Simulation summary

## rhombohedral cadmium beryllium sulfide CdBe6S7 (R3m, rhombohedral)
PBEsol results
unit cell volume (hexagonal axes, 42 atoms): 647.7 Å³